compound	space group	functional	n(0)	ion-clamped dielectric constant	refractive index n (λ = 589 nm)	birefringence in the long-wavelength limit	birefringence at a wavelength of 589 nm	optical absorption edge at 1 μm⁻¹ (direct transitions only) [eV]
NaAuBr4·2H2O	Pnma	r2SCAN+rVV10 shifted to the HSE06 gap	2.11	4.47	2.49	0.672	1.102	2.21